## molybdenum diphosphide [#36], Cd_Mo, 1 out of 12
AM05 results
electronic DOS in a window of about ±0.4 eV centered on the Fermi energy: 0.256 states/eV per atom

## body-centered cubic molybdenum, Sr_Mo, 3.12% Sr-doped
HISS results
electronic DOS in a window of about ±0.4 eV centered on the Fermi energy: 0.407 states/eV per atom

## PtAg3 [#221]
BLYP results
electronic DOS in a window of about ±0.4 eV centered on the Fermi energy: 0.301 states/eV per atom

## CaNi3CuB [#191], Au_Cu, 1 out of 6
PBEsol results
electronic DOS in a window of about ±0.4 eV centered on the Fermi energy: 0.377 states/eV per atom

## Y8ZnAl2 [#2], La_Y (next to 2 Al, 10 Y and 1 Zn), 1 out of 24
r2SCAN+SOC results
electronic DOS in a window of about ±0.4 eV centered on the Fermi energy: 0.962 states/eV per atom

## Pt2Cu3Ni3 [Fmmm]
HSEsol results
electronic DOS in a window of about ±0.4 eV centered on the Fermi energy: 0.295 states/eV per atom
spin polarization around the Fermi energy: -30.57 %
largest atomic spin magnetic moment: 1.106 Bohr magnetons

## Au4Cu2ZrPbTe8 [Amm2]
HSEsol results
remark: doubtful: the cells may differ in a second way, such as a distortion that only some of them made, so their differences needn't come from the stated change
electronic DOS in a window of about ±0.4 eV centered on the Fermi energy: 0.426 states/eV per atom
energy of mixing ΔE_mix (reference states: Au2CuPbTe4 and Au2CuZrTe4, both in space group I-42m): 2.078 meV/atom

## Ba8RhPtAg2 [P2/m]
HSE03 results
electronic DOS in a window of about ±0.4 eV centered on the Fermi energy: 0.563 states/eV per atom

## CoCu11 [#12]
HSE06 results
electronic DOS in a window of about ±0.4 eV centered on the Fermi energy: 0.234 states/eV per atom
spin polarization around the Fermi energy: -4.81 %
largest atomic spin magnetic moment: 2.022 Bohr magnetons

## Zr4CoNi3Ge4 [I-42m]
r2SCAN results
electronic DOS in a window of about ±0.4 eV centered on the Fermi energy: 0.620 states/eV per atom

## TaMo3Se6Te2 [#8], +2% [100] uniaxial strain
r2SCAN-L results
electronic DOS in a window of about ±0.4 eV centered on the Fermi energy: 0.397 states/eV per atom

## ScRhPb [#62]
v2-sregTM results
electronic DOS in a window of about ±0.4 eV centered on the Fermi energy: 0.531 states/eV per atom

## Ni2AgAl3 [#156], neutral V_Al (site 2 of 3), cell size N_atoms = 24
optB86b-vdW results
electronic DOS in a window of about ±0.4 eV centered on the Fermi energy: 0.555 states/eV per atom

## Sc2BiSb [#156], P3m1 ordering, 12% unlike pairs
PBEsol results
electronic DOS in a window of about ±0.4 eV centered on the Fermi energy: 0.286 states/eV per atom
configurational energy relative to the ordered P3m1 structure containing 25% unlike pairs: 0.866 meV/atom

## PtCu3 [Pm-3m], Ni substituting for Pt, 1 in 8
AM05 results
electronic DOS in a window of about ±0.4 eV centered on the Fermi energy: 0.543 states/eV per atom

## Mn3IrRhSe8 [#8], P = 4 GPa
LDA results
remark: not the ground state
electronic DOS in a window of about ±0.4 eV centered on the Fermi energy: 0.710 states/eV per atom
spin polarization around the Fermi energy: -0.32 %
largest atomic spin magnetic moment: 2.818 Bohr magnetons

## ScNi2Al3 [#194], Cu_Ni, 1 out of 16
PBEsol results
electronic DOS in a window of about ±0.4 eV centered on the Fermi energy: 0.430 states/eV per atom

## gadolinium nickelate [#167], N_O, 16.7% N-doped
HSE06 results
electronic DOS in a window of about ±0.4 eV centered on the Fermi energy: 0.117 states/eV per atom
spin polarization around the Fermi energy: 99.83 %
total spin moment per cell: 15 Bohr magnetons
largest atomic spin magnetic moment: 6.941 Bohr magnetons

## ZrMnGeC [P-6m2]
PBEsol results
electronic DOS in a window of about ±0.4 eV centered on the Fermi energy: 0.475 states/eV per atom
spin polarization around the Fermi energy: -16.35 %
largest atomic spin magnetic moment: 1.242 Bohr magnetons

## Ti6Al3CN2 [#8]
r2SCAN results
electronic DOS in a window of about ±0.4 eV centered on the Fermi energy: 0.442 states/eV per atom
highest Γ-point phonon frequency of the simulation cell: 684.4 cm-1
energy of mixing ΔE_mix (reference states: Ti2AlN and Ti2AlC, both in space group R3m): -9.706 meV/atom

## ZrTaSiGe3 [#25], superlattice with 1/1 periodicity
BEEF-vdW results
electronic DOS in a window of about ±0.4 eV centered on the Fermi energy: 0.529 states/eV per atom

## ordered Zn0.5Cd0.5S [#123], superlattice with 1/1 periodicity
PBEsol+SOC results
electronic DOS in a window of about ±0.4 eV centered on the Fermi energy: 0.234 states/eV per atom

## TiMnCoGa [#216]
r2SCAN results
remark: doubtful
electronic DOS in a window of about ±0.4 eV centered on the Fermi energy: 0.913 states/eV per atom
spin polarization around the Fermi energy: -41.38 %
largest atomic spin magnetic moment: 3.192 Bohr magnetons